First-principles data

At the r2SCAN+rVV10 level, Rb2TlTaS4 (#82) shows a S 3p electron count per atom (filled states) of 4.8 and a mean energy of the filled sulfur 3p states measured from the valence band edge of -1.93 eV.
At the r2SCAN+rVV10 level, LaCeH2Cl4 (#187) shows a volume per atom of 22.3 A^3/atom.
According to DFT (PBEsol), Sn3SSe2 (#15) (remark: without LO-TO splitting) has a highest phonon wavenumber at q = 0 (without LO–TO splitting) of 174 cm⁻¹.
At the r2SCAN meta-GGA level, rubidium tetrafluoroaluminate (RbAlF4) (#127) shows an elastic constant C11 of 107 GPa, an elastic constant C12 of 29.3 GPa, an elastic constant C13 of 24.9 GPa, an elastic constant C33 of 93.8 GPa, an elastic constant C44 of 24.2 GPa and an elastic constant C66 of 72.1 GPa.